At the PET-MAD-S 1.6 (machine-learned potential) level, Ru3AuAl4 (space group Pmmm, #47) shows a unit cell volume (Z = 1) of 110.1 Å³.